Simulation summary

Se (Pmma) / PET-OMAD-S (machine-learned potential) / unit-cell volume: 87.37 Å³ / number of atoms in the cell: 4